Calculated properties

Formula	Symmetry	Theory	Result
CoIr3	Cmmm	r2SCAN+SOC	magnetic anisotropy constant 7.71 MJ/m³; magnetic anisotropy energy 2.6 meV per magnetic atom
CoLa4LiO8	Cmmm	r2SCAN+SOC	magnetic anisotropy constant 0.0008 MJ/m³; magnetic anisotropy energy 0.0009 meV per magnetic atom
K2MnS4Ti	Fddd	r2SCAN+SOC	magnetic anisotropy constant 0.0057 MJ/m³; magnetic anisotropy energy 0.0075 meV per magnetic atom
CoMnRuZn	F-43m	r2SCAN+SOC	magnetic anisotropy constant -1.72 MJ/m³; magnetic anisotropy energy -0.27 meV per magnetic atom
VFeNiGa	I-4m2	r2SCAN+SOC	magnetic anisotropy constant -0.49 MJ/m³; magnetic anisotropy energy -0.15 meV per magnetic atom
MnRbS3Sc	Cmcm	r2SCAN+SOC	magnetic anisotropy constant 0.063 MJ/m³; magnetic anisotropy energy 0.057 meV per magnetic atom
Co2MnO6	P-1	r2SCAN+SOC	magnetic anisotropy constant 0.23 MJ/m³; magnetic anisotropy energy 0.043 meV per magnetic atom
HfZrFe2	P4/mmm	r2SCAN+SOC	magnetic anisotropy constant 1.90 MJ/m³; magnetic anisotropy energy 0.37 meV per magnetic atom
Ag2F6Mn	P4_2/mnm	r2SCAN+SOC	magnetic anisotropy constant -0.053 MJ/m³; magnetic anisotropy energy -0.044 meV per magnetic atom; spin magnetisation 0.27 T
CoNiRhPt	I-4m2	r2SCAN+SOC	magnetic anisotropy constant -0.82 MJ/m³; magnetic anisotropy energy -0.13 meV per magnetic atom; spin magnetisation 1.02 T
MnTaV2O8	Cmmm	r2SCAN+SOC	magnetic anisotropy constant 0.019 MJ/m³; magnetic anisotropy energy 0.0050 meV per magnetic atom; spin magnetisation 0.56 T
F5Li2Mn	C2/c	r2SCAN+SOC	magnetic anisotropy constant 0.78 MJ/m³; magnetic anisotropy energy 0.41 meV per magnetic atom
LaCrSeO6	P-31c	r2SCAN+SOC	magnetic anisotropy constant 0.059 MJ/m³; magnetic anisotropy energy 0.042 meV per magnetic atom
FeRu2V	P4/mmm	r2SCAN+SOC	magnetic anisotropy constant -1.48 MJ/m³; magnetic anisotropy energy -0.49 meV per magnetic atom
CoFeRuV	Pmmm	r2SCAN+SOC	magnetic anisotropy constant 0.73 MJ/m³; magnetic anisotropy energy 0.12 meV per magnetic atom; magnetic anisotropy field 1.4 T; magnetic hardness parameter 0.74; bound on the energy product 331 kJ/m³; spin magnetisation 1.29 T
Zr2MnZn	P4/mmm	r2SCAN+SOC	magnetic anisotropy constant -0.38 MJ/m³; magnetic anisotropy energy -0.18 meV per magnetic atom; spin magnetisation 0.29 T